[PET-MAD-S 1.6 (machine-learned potential)] AlInGa2As3Sb (Amm2), +4.5% biaxial strain in the (001) plane: lowest zone-center optical phonon frequency (negative if imaginary) = 45.32 1/cm
[MACE-MPA-0+D3(BJ) (machine-learned potential)] tetragonal Bi2 Cu2 O2 S1 Se1 (P4mm, No. 99), +2.4% uniaxial strain along [001]: lowest zone-center optical phonon frequency (negative if imaginary) = 52.02 1/cm
[PBEsol] rhombohedral ordered Ge0.125Si0.875C (R3m, No. 160): lowest zone-center optical phonon frequency (negative if imaginary) = 97.03 1/cm, orientation-averaged phonon thermal conductivity at 300 K = 217.2 W m-1 K-1, phonon thermal conductivity perpendicular to the c-axis at 300 K = 272.2 W m-1 K-1, c-axis component of the lattice thermal conductivity tensor at 300 K = 107.1 W m-1 K-1, average lattice thermal conductivity of the isotopically pure crystal at 300 K = 270.5 W m-1 K-1
[vdW-DF3-opt2] tetragonal Rh1 Ti2 Zr1 (P4/mmm, No. 123): lowest zone-center optical phonon frequency (negative if imaginary) = 127.5 1/cm
[PBEsol] tetragonal Ba2 O6 Sr1 W1 (I4/m, No. 87): lowest zone-center optical phonon frequency (negative if imaginary) = -40.47 1/cm, orientationally averaged electronic relative permittivity εr,∞ = 4.523, n∞ (orientational average) = 2.127, double refraction (ne − no) = 0.032
[r2SCAN] cubic Ir4 Mg1 Y1 (F-43m, No. 216): lowest zone-center optical phonon frequency (negative if imaginary) = 44.34 1/cm
[rev-vdW-DF2] ZrSn2Te6 (P-3m1): lowest zone-center optical phonon frequency (negative if imaginary) = 14.13 1/cm
[PBEsol] CaMgPt2O6 (R3): lowest zone-center optical phonon frequency (negative if imaginary) = 170.6 1/cm
[PBEsol] rhombohedral Ni4 O8 Sr1 (R-3m, No. 166): lowest zone-center optical phonon frequency (negative if imaginary) = 89.15 1/cm
[SevenNet-l3i5 (machine-learned potential)] orthorhombic Al2 Cu1 Ga1 Ir2 Ti3 (Amm2, No. 38): lowest zone-center optical phonon frequency (negative if imaginary) = 69.47 1/cm
[r2SCAN] orthorhombic Ba3 O1 Si1 (Imma, No. 74), at 1.5 GPa: lowest zone-center optical phonon frequency (negative if imaginary) = 11.49 1/cm
[rVV10] orthorhombic ordered Bi2Te1.5S1.5 (Pmn2_1, No. 31): lowest zone-center optical phonon frequency (negative if imaginary) = 11.26 1/cm